Computed values

Q: What does r2SCAN meta-GGA give for LaScSi3 (Cmcm)?
A: The second-order elastic constant C11 is 145 GPa, the second-order elastic constant C12 is 55.7 GPa, the second-order elastic constant C13 is 64.4 GPa, the second-order elastic constant C22 is 177 GPa, the second-order elastic constant C23 is 53.8 GPa and the second-order elastic constant C33 is 179 GPa.

Task: estimate the r2SCAN+U and HSE06 result for ZnNi2WO6 (R3, #146).
Answer: second-order elastic constant C11 244 GPa, second-order elastic constant C12 102 GPa, second-order elastic constant C13 63.3 GPa, second-order elastic constant C33 190 GPa, second-order elastic constant C44 36.6 GPa and second-order elastic constant C14 19.9 GPa